Nb4MoMn [P4/mmm], (203) surface, no spin | r²SCAN | work function Φ: 3.96 eV
CaRh2Al3 [Cmcm, orthorhombic] | r²SCAN | rigidity modulus: 42.1 GPa | Young's modulus: 110 GPa | Poisson's ratio σ: 0.31 | ρ: 5.00 g cm⁻³ | modulus of hydrostatic compression: 90.5 GPa | AU: 1.4
PrRh6Ge4 [P-6m2, hexagonal] | r²SCAN | unscreened Drude ħω_p: 3.15 eV | minimum principal-axis bare plasma energy ħω_p,min: 2.90 eV | lowest plasmon frequency: 18.38 eV | opaque-surface solar absorptance α_sol: 45 % | visible light transmittance of a 10 nm film: 22 % | width of the hyperbolic frequency range: 0.00 eV
orthorhombic perovskite BaTiO3, interstitial P | r2SCAN, against HSE06's band edges | position of the defect's donor level below E_CBM: 0.43 eV | defect acceptor level above the valence band edge: 3.31 eV | ionization energy of the deepest defect level, measured from the nearer band edge: 1.51 eV
La4Au2Zn3Ag3 [Fmm2, orthorhombic] | r2SCAN+D3(BJ)-ATM | formation energy: -0.50 eV per atom
SrRuOsO6 [P312], at 300 K | r²SCAN | lattice contribution to the thermal conductivity parallel to a: 6.4 W/mK | b-axis lattice thermal conductivity: 6.4 W/mK | c-axis lattice thermal conductivity: 3.1 W/mK
VSb [Pmma, orthorhombic] | r2SCAN+rVV10 | density of states at the Fermi level: 0.65 per eV per atom
Sc2MgRh4Ge3 [P-4m2, tetragonal], (102) surface | r²SCAN (remark: perhaps lowered by a distortion) | E_surf: 1.25 J m⁻²
La4GeSe3 [I4/mmm, tetragonal], (001) surface | PBEsol | E_surf: 0.64 J m⁻²
Na2FeS2 [Ibam, orthorhombic] | r²SCAN | spacing between the uppermost valence band and the next one of like spin: 0.00 eV
BaGe7P12 [R-3, rhombohedral], (10-11) surface, top layer Ge, then P, from the bulk band edges | r²SCAN | surface ionization potential (IP): 5.29 eV
BaCu2Zn [Pmmn, orthorhombic] | r²SCAN | unscreened Drude ħω_p: 4.41 eV | minimum principal-axis bare plasma energy ħω_p,min: 1.95 eV | lowest plasmon frequency: 8.69 eV | Q_LSP (−ε′/ε″) at 633 nm: 0.75 | opaque-surface solar absorptance α_sol: 34 % | visible light transmittance of a 10 nm film: 38 %
o-Ni4B3 | vdW-DF3-opt2 | formation energy: -0.28 eV per atom [lab value: formation enthalpy -179.1 kJ/mol, or -0.2652 eV/atom (orthorhombic, 298 K)]
AuTa2S4 [Imm2, orthorhombic] | r²SCAN (remark: metallic, and in good metals electrons carry most of the heat) | Pugh's ratio B/G: 2.56 | longitudinal acoustic velocity: 3.84 km s⁻¹ | vt: 1.95 km s⁻¹ | Debye sound velocity vD: 2.18 km s⁻¹ | Debye temperature θD: 234 K | theoretical minimum κL: 0.56 W/mK
BaAg2SnTe4 [I222, orthorhombic] | r2SCAN+rVV10 | partial DOS of Ag 4d states at EF per eV and Ag atom: 0.013 | partial DOS of Ba 5d states at EF per eV and Ba atom: 0.020 | partial DOS of Sn 5s states at EF per eV and Sn atom: 0.038 | partial DOS of Sn 5p states at EF per eV and Sn atom: 0.002 | partial DOS of Te 5s states at EF per eV and Te atom: 0.00 | partial DOS of Te 5p states at EF per eV and Te atom: 0.036
BiSbV2O8 [P2, monoclinic], +4.5% equibiaxial strain in (100), other strain components zero | r²SCAN | average nearest-neighbor distance ⟨dNN⟩: 1.763 Å | minimum first-shell distance around V: 1.675 Å | longest V bond length in the first coordination shell: 1.755 Å